We ran DFT (r2SCAN) on Th<sub>2</sub>AuSi<sub>3</sub> [P-6m2, No. 187] and found that its average interband ε₂ between 800 and 2500 nm is 34.